Task: estimate the r2SCAN+rVV10 result for RbNaReBr₆ (space group No. 163).
Answer: n(Rb 4p) per atom summed over filled states 6.0, rubidium 4p band centre (filled states only, valence band top at zero) -9.81 eV, n(Re 5d) per atom summed over filled states 5.1, rhenium 5d band centre (filled states only, valence band top at zero) -2.70 eV, n(Br 4p) per atom summed over filled states 5.4 and bromine 4p band centre (filled states only, valence band top at zero) -2.02 eV

Task: estimate the r2SCAN+rVV10 result for Ba₂In₂Bi₂P (space group No. 12).
Answer: plasma frequency 4.52 eV, vF,rms 9.80 ×10⁵ m/s, product of electrical resistivity ρ and carrier mean free path λ 25.1 ×10⁻¹⁶ Ω m², minimum plasma frequency 1.06 eV, maximum Drude plasma frequency 5.68 eV and ρλ product along the best axis 16.0 ×10⁻¹⁶ Ω m²

Task: estimate the r2SCAN result for the 121Sb Mössbauer spectrum of Sc4SnSbO (space group Cmcm).
Answer: Sb isomer shift relative to InSb 1.98 mm/s, eQV_zz(Sb) 0.43 mm/s, electric field gradient (EFG) Vzz at antimony nuclei -0.99 ×10²¹ V/m² and asymmetry parameter of the electric field gradient at Sb 0.20

Q: What does r2SCAN+rVV10 give for La₆PdTe₂ (space group No. 189)?
A: The DOS at the Fermi level (SOC included) is 0.80 per eV per atom.

Q: What does r2SCAN+SOC give for holes in Ba2PtO3 (space group Immm) (remark: The undoped crystal's own electrons and holes change the coefficient by 10 μV/K or more up to 10¹⁸ per cm³ at 300 K, up to 10²⁰ at 600 K and up to 10²⁰ at 900 K, and the second set's often at heavier doping and lower temperature too. Those values, of which some even have their sign reversed, hang on the gap, and on giving electrons and holes the same relaxation time. r2SCAN usually makes a gap too narrow. HSE06 gives these bands a gap of 1.71 eV)?
A: The maximum S²σ/τ at 300 K is 12 ×10¹⁰ W/(m K² s), the maximum S²σ/τ at 600 K is 29 ×10¹⁰ W/(m K² s) and the maximum S²σ/τ at 900 K is 40 ×10¹⁰ W/(m K² s).

Task: estimate the r2SCAN+rVV10 result for Rh₃Au₂Bi₈ (space group No. 65).
Answer: DOS at EF 0.53 per eV per atom

Task: estimate the HSE06+SOC result for Zn₂Sn₂SbAs₃ (space group No. 5).
Answer: σ/τ in the direction of maximum conductivity at zero doping and T = 300 K 0.00011 ×10¹⁸ per Ω m s, σ/τ in the direction of maximum conductivity at zero doping and T = 600 K 0.027 ×10¹⁸ per Ω m s, σ/τ in the direction of maximum conductivity at zero doping and T = 900 K 0.22 ×10¹⁸ per Ω m s, undoped conductivity-to-relaxation-time ratio in the second most conductive principal direction at 300 K 7.8e-05 ×10¹⁸ per Ω m s, undoped conductivity-to-relaxation-time ratio in the second most conductive principal direction at 600 K 0.022 ×10¹⁸ per Ω m s and undoped conductivity-to-relaxation-time ratio in the second most conductive principal direction at 900 K 0.18 ×10¹⁸ per Ω m s

Q: What does r2SCAN+rVV10 give for Te₆₆Ag₂₅Ge₉ glass (remark: a learned potential made the glass; this method failed its lab check; its conductivities tend to be low)?
A: The Allen-Feldman thermal conductivity at 600 K is 0.171 W/(m K).